DFT results

Calculations on niobium monosulfide (NbS) (space group P$\bar{6}$m2) with PBEsol+DMFT yield an electronic specific-heat coefficient γ of 3.714 mJ/(mol K²).
With r²SCAN, we obtain for LiCAF (LiCAF) (LiCaAlF6) a vib. entropy (50 K) of 9.0 J/(mol K), a vib. entropy (100 K) of 39.6 J/(mol K), a vib. entropy (200 K) of 114.3 J/(mol K), a vib. entropy (298 K) of 179.1 J/(mol K), a vib. entropy (600 K) of 316.8 J/(mol K) and a vib. entropy (1000 K) of 427.5 J/(mol K).
Calculations on NbPd (space group P4/nmm) with PBEsol+DMFT yield an electronic specific-heat coefficient γ of 4.452 mJ/(mol K²).
With r²SCAN, we obtain for PtAuZn$_{2}$ (space group I4/mmm) an E above hull of 35 meV per atom, an atomization energy per atom of 3.41 eV per atom, a DOS at the Fermi level of 0.33 per eV per atom, a Sommerfeld parameter γ from the bare DOS at E$_{F}$ of 3.12 mJ/(mol K²), a density of 14.65 g/cm³ and a ΔH$_{f}$ (incl. SOC) of -0.389 eV per atom.
With r²SCAN, we obtain for LaIrC (space group P4$_{2}$/mmc) an E above hull of 0.0 meV per atom, an atomization energy per atom of 6.79 eV per atom, a DOS at the Fermi level of 0.35 per eV per atom, a Sommerfeld parameter γ from the bare DOS at E$_{F}$ of 2.49 mJ/(mol K²), a density of 9.94 g/cm³ and a ΔH$_{f}$ (incl. SOC) of -0.559 eV per atom.
With PBEsol+DMFT, we obtain for niobium disulfide (NbS2) (space group R$\bar{3}$m) (biaxially strained by +1.2% in the (0001) plane) an electronic specific-heat coefficient γ of 5.640 mJ/(mol K²). Measurements on unstrained NbS2 (phase not stated) find a Sommerfeld coefficient of 10.71 mJ/(mol K²).
Calculations on Zr2MnNi3 (space group P63/mmc) with r²SCAN yield an E above hull of 47 meV per atom, an atomization energy per atom of 5.12 eV per atom, a DOS at the Fermi level of 0.89 per eV per atom, a Sommerfeld parameter γ from the bare DOS at E$_{F}$ of 12.60 mJ/(mol K²) and a density of 7.94 g/cm³.
Calculations on BiScO4 (space group P2/c) with r²SCAN, harmonic, at constant volume yield a molar heat capacity at constant volume at 298 K (harmonic, r²SCAN) of 115.8 J/(mol K).
With PBEsol+DMFT, we obtain for a (110) slab of Co$_{8}$Si (space group I4/mmm) (10.4-Å-thick slab) an electronic specific-heat coefficient γ of 222.12 mJ/(mol K²).
With r²SCAN, we obtain for ZnGa6Sn2 (space group C2/m) an E above hull of 136 meV per atom, an atomization energy per atom of 2.64 eV per atom, a DOS at the Fermi level of 0.40 per eV per atom, a Sommerfeld parameter γ from the bare DOS at E$_{F}$ of 8.55 mJ/(mol K²), a density of 6.14 g/cm³ and a ΔH$_{f}$ (incl. SOC) of 0.137 eV per atom.
Calculations on CoNb$_{3}$S$_{6}$ (space group P6$_{3}$22) with r²SCAN yield a C$_{v}$(50 K) of 31 J/(mol K), a C$_{v}$(100 K) of 99 J/(mol K), a C$_{v}$(200 K) of 185 J/(mol K), a C$_{v}$(298 K) of 217 J/(mol K), a C$_{v}$(600 K) of 241 J/(mol K) and a C$_{v}$(1000 K) of 246 J/(mol K).
With PET-OMAD-S (machine-learned potential), we obtain for K2HgSnTe4 (space group I-42m) a lowest zone-center optical phonon frequency (negative if imaginary) of 27.39 cm-1, an orientation-averaged linear thermal expansion coefficient α$_{L}$(300 K) of 26.61 ppm/K, a basal-plane linear expansion coefficient α$_{⊥}$ at 300 K of 24.44 ppm/K, a CTE ∥ c at 300 K of 30.96 ppm/K, a heat-capacity-weighted average of the mode Grüneisen parameters at 300 K of 1.215 and a heat capacity at constant pressure (300 K) of 201.36 J/(mol K).
With r²SCAN, we obtain for Pd4Cu3 (space group R-3m) an E above hull of 94 meV per atom, an atomization energy per atom of 4.02 eV per atom, a DOS at the Fermi level of 0.74 per eV per atom, a Sommerfeld parameter γ from the bare DOS at E$_{F}$ of 12.18 mJ/(mol K²) and a density of 10.67 g/cm³.
Calculations on Sr7Bi3O2 (space group I4/mmm) with r²SCAN+rVV10 yield an E above hull of 54 meV per atom, an atomization energy per atom of 3.97 eV per atom, a DOS at the Fermi level of 0.32 per eV per atom, a Sommerfeld parameter γ from the bare DOS at E$_{F}$ of 9.0 mJ/(mol K²), a density of 5.94 g/cm³ and a ΔH$_{f}$ (incl. SOC) of -1.702 eV per atom.
With r²SCAN+rVV10, we obtain for AgSn$_{2}$Bi (space group P4/mmm) an E above hull of 177 meV per atom, an atomization energy per atom of 2.98 eV per atom, a DOS at the Fermi level of 0.53 per eV per atom, a Sommerfeld parameter γ from the bare DOS at E$_{F}$ of 5.00 mJ/(mol K²), a density of 9.10 g/cm³ and a ΔH$_{f}$ (incl. SOC) of 0.177 eV per atom.
With PBEsol+DMFT, we obtain for Co$_{15}$AgSn$_{4}$ (space group P4/mmm) an electronic specific-heat coefficient γ of 370.0 mJ/(mol K²).
Calculations on Mg$_{3}$Mn$_{2}$N$_{4}$ (space group C2/m) with PET-OMat, harmonic, at constant volume, on a structure that the potential relaxed and DFT didn't yield a constant-volume heat capacity C$_{V}$ at 298 K (MLIP, harmonic approximation) of 173.7 J/(mol K).
With r²SCAN, we obtain for YNiIrSi$_{2}$ (space group I$\bar{4}$m2) an E above hull of 35 meV per atom, an atomization energy per atom of 6.04 eV per atom, a DOS at the Fermi level of 0.34 per eV per atom, a Sommerfeld parameter γ from the bare DOS at E$_{F}$ of 4.00 mJ/(mol K²), a density of 8.39 g/cm³ and a ΔH$_{f}$ (incl. SOC) of -0.985 eV per atom.
Calculations on Na2ThPuTe4 (space group P2/m) with r²SCAN+rVV10 yield an E above hull of 18 meV per atom, an atomization energy per atom of 4.15 eV per atom, a DOS at the Fermi level of 0.47 per eV per atom, a Sommerfeld parameter γ from the bare DOS at E$_{F}$ of 8.80 mJ/(mol K²), a density of 6.57 g/cm³ and a ΔH$_{f}$ (incl. SOC) of -1.333 eV per atom.
With r²SCAN, we obtain for NiPd4Se8 (space group R-3m) an E above hull of 67 meV per atom, an atomization energy per atom of 3.45 eV per atom, a DOS at the Fermi level of 0.22 per eV per atom, a Sommerfeld parameter γ from the bare DOS at E$_{F}$ of 6.9 mJ/(mol K²) and a density of 6.71 g/cm³.
Calculations on ErRh3B (space group Pm-3m) with r²SCAN yield an E above hull of 0.0 meV per atom, a DOS at the Fermi level of 0.62 per eV per atom, a Sommerfeld parameter γ from the bare DOS at E$_{F}$ of 7.25 mJ/(mol K²), a density of 11.29 g/cm³ and a net magnetisation without the 4f contribution of 0.48 μB per formula unit.
With r²SCAN, we obtain for Sr$_{2}$Cu$_{4}$ZnSi$_{3}$ (space group P$\bar{4}$m2) an E above hull of 55 meV per atom, an atomization energy per atom of 3.77 eV per atom, a DOS at the Fermi level of 0.43 per eV per atom, a Sommerfeld parameter γ from the bare DOS at E$_{F}$ of 10.0 mJ/(mol K²) and a density of 5.51 g/cm³.
With PBEsol+DMFT, we obtain for the (100) surface of BaRh2GeP (space group I4mm) (4.0 Å film) an electronic specific-heat coefficient γ of 6.375 mJ/(mol K²).
Calculations on Ruddlesden–Popper Sr$_{3}$V$_{2}$O$_{7}$ (space group I4/mmm) (+1.2% axial strain in the [100] direction) with PBEsol+DMFT yield an electronic specific-heat coefficient γ of 19.98 mJ/(mol K²).